| crystal | space group | theory | change in cohesive energy on going from DFT to diffusion QMC [eV atom⁻¹] |
|---|---|---|---|
| cubic K2SiH6 | Fm-3m | diffusion Monte Carlo on cohesion (with LDA's fixed nodes, against r2SCAN) | 0.05 |